1. Au3 Y1 (space group Pmmn, #59): SCAN unit cell volume 155.4 Å³, number of formula units Z 2
2. O4 Pb1 Sn1 Sr1 (space group Cmcm, #63): DFT (PBEsol) unit cell volume (28 atoms) 418.2 Å³
3. C1 N1 Ta1 W1 (space group Pmn2_1, #31): DFT (PBEsol) cell volume V 82.53 Å³, number of atoms in the cell 8, volume per atom 10.32 Å³
4. Bi1 Br1 Ca4 Te2 (space group I4/mmm, #139): MACE-MPA-0 (machine-learned potential) unit cell volume (Z = 2) 526.4 Å³
5. alpha-BeO: SCAN cell volume V 27.74 Å³, number of formula units Z 2, volume per atom 6.936 Å³
6. β-WB (space group Cmcm, #63): DFT (r2SCAN) volume of the unit cell (Z = 4) 83.04 Å³
7. La6CoPb2 (space group Fm-3m): DFT (r2SCAN) conventional cell volume (Z = 4) 1140 Å³
8. TiWVC3 (space group P3m1): SevenNet-l3i5 (machine-learned potential) cell volume (Z = 1) 59.31 Å³, volume per atom 9.885 Å³